Simulation summary

Q: What does r2SCAN+rVV10 give for the CdS(110) [F$\bar{4}$3m]/Rh$_{2}$S$_{3}$(100) [Pbcn] interface?
A: The interface separation energy is 0.859 J/m^2, the smallest cross-interface atomic separation is 2.47 angstrom and the dipole-induced potential shift at the interface is 0.213 eV.

Q: What does r2SCAN+rVV10 give for the Ti(10$\bar{1}$1) [P6$_{3}$/mmc]/AlGaN$_{2}$(010) [Pmc2$_{1}$] [wurtzite (10-10)] interface (remark: this method failed a lab check: work of separation)?
A: The interface separation energy is 3.69 J/m^2.